First-principles data

Calculations on AgAu8Ga6 [R-3] with r2SCAN yield a first-neighbor distance r(Au–Ga) of 2.57 angstrom, a dNN(Au–Au) of 2.84 angstrom and a first-neighbor distance r(Ag–Au) of 2.85 angstrom.

Calculations on CaNi₄P₄Y [#123] with r2SCAN yield a lightness (L*) of 73, a colour parameter a* of 1, a b* of 4 and a C*ab of 4.

With r2SCAN, from the optical spectrum, we obtain for ErSSi [#156] a free-carrier plasma frequency ωp of 2.66 eV.

Calculations on CoRh₅Ta₂ [#55] with r2SCAN yield a partial DOS of Ta 5d states at EF per eV and Ta atom of 0.21, a partial DOS of Co 3d states at EF per eV and Co atom of 0.67 and a partial DOS of Rh 4d states at EF per eV and Rh atom of 0.47.

Calculations on epsilon-InSe with r2SCAN yield a hole polaron binding energy (Fröhlich model) of 15 meV and a large-polaron binding energy for electrons of 7 meV.

With HSE06, we obtain for fresnoite-type Na₂O₈P₂V a size of the largest magnetic moment inside any vanadium atomic sphere of 0.70 Bohr magnetons and a size of the largest magnetic moment inside any oxygen atomic sphere of 0.10 Bohr magnetons.

With r2SCAN, we obtain for AlRhZn₂ [#119] a lightness (L*) of 71, a colour parameter a* of 3, a b* of -2 and a C*ab of 4.

With r2SCAN+rVV10 shifted to the HSE06 gap, we obtain for BrF₆HgP [#1] an optical absorption edge at 1 μm⁻¹ (direct transitions only) of 3.70 eV, a calculated absorption onset energy minus bandgap of 0.46 eV, an optical absorption edge at 10 μm⁻¹ (direct transitions only) of 3.92 eV, an absorption coefficient at 589 nm from direct transitions of 0.00 per μm and an ideal PCE at 0.5 μm absorber thickness (direct transitions only) of 0.7 %.

With SevenNet-0 (machine-learned potential), we obtain for YSc2In3Te6 [C2/m] a ΔHf of -0.9 eV atom⁻¹.

With HSE06, we obtain for W_Ti at the TiC(111)/4H-SiC(000-1) interface (2D concentration of 3.05×10¹⁴ atoms per cm²) (remark: an idealized interface; the same calculation in r2SCAN failed its lab check on Si and Ge) a bulk-to-interface segregation energy ΔE_seg (TiC bulk reference) of 0.26 eV and a ΔΦBn (doped − undoped) of 0.17 eV.

Calculations on AsP₂Se₆Sn₆ [#12] with rev-vdW-DF2 yield a volume per atom of 25 Å³/atom.

Calculations on Ge₃NaP₃ [#26] (absolute temperature 300 K) with r2SCAN yield an upper cut-off frequency enclosing 50% of the integrated spectral thermal conductivity κ(ω) of 60 cm-1 and an upper cut-off frequency enclosing 90% of the integrated spectral thermal conductivity κ(ω) of 132 cm-1.

Calculations on MgPt₂SnSr [#119] with PET-MAD-S 1.6 (machine-learned potential) (remark: without LO-TO splitting) yield an ω_max(Γ) of 257 cm-1.

With r2SCAN, we obtain for S₈SnTi₄ [#166] an electric field gradient Vzz at Sn of -4.24 ×10²¹ V/m² and a Sn-site field-gradient asymmetry parameter of 0.00.

Calculations on a Sb atom occupying a Se lattice site in ternary skutterudite Ge₃Rh₂Se₃ [#148] (Wyckoff position 18f (0.02, 0.19, 0.33)) with r2SCAN with HSE06 band edges yield a (0/−1) charge transition level above the VBM of 0.01 eV and a (0/−1) charge transition level below the CBM of 0.96 eV.

Calculations on half-Heusler CoHfSb with r2SCAN0 yield a volume per atom of 18 Å³/atom.